| crystal | space group | functional | bulk resistivity at room temperature [μΩ·cm] |
|---|---|---|---|
| Ni7Zr2 | C2/m, no. 12 | r2SCAN meta-GGA | 24.0 |
| WTiP2 | P-3m1, no. 164 | r2SCAN meta-GGA | 40.0 |
| Li4Pt | I4/m | r2SCAN meta-GGA | 12.7 |
| Cu2Sr2GeSi | P4mm, no. 99 | r2SCAN meta-GGA | 28.6 |